DFT results

formula & space group & functional & unit cell volume (Z = 2) [Å³] \\
\hline
hexagonal SrSn$_3$O$_4$ & P$\bar{6}$2c, hexagonal & DFT-r2SCAN & 290.9 \\